Simulation summary

hexagonal Al2Fe6B [No. 189] was studied in DFT (r2SCAN), where its volume of the unit cell (Z = 1) equals 103.7 Å³ and its volume per atom equals 11.52 Å³. Within DFT (PBE), tetragonal NiCoV2Ge2 [No. 115] is found to have a volume of the unit cell of 85.37 Å³, a number of atoms in the cell of 6 and a volume per atom of 14.23 Å³. Within optB86b-vdW, phenakite (Be2SiO4) is found to have a volume of the unit cell (hexagonal axes, Z = 18) of 1128 Å³. orthorhombic CuCaF4 [No. 30] was studied in r2SCAN+U, where its volume of the unit cell (12 atoms) equals 149.8 Å³ and its volume per atom equals 12.48 Å³. orthorhombic W2TaScC4 [No. 59] was studied in DFT (r2SCAN), where its volume of the unit cell equals 348.2 Å³, its number of formula units Z equals 4 and its volume per atom equals 10.88 Å³. Within DFT (r2SCAN), TcAg2Zn [P4/nmm] is found to have a volume of the unit cell (Z = 2) of 136.1 Å³. rhombohedral Cd3Pb2STe4 [No. 160] was studied in DFT (r2SCAN), where its volume of the unit cell (hexagonal axes, 30 atoms) equals 1130 Å³ and its volume per atom equals 37.68 Å³. Within hybrid DFT (HSE06), monoclinic Ca2Li3SbO6 [No. 12] is found to have a volume of the unit cell (Z = 2) of 278.9 Å³.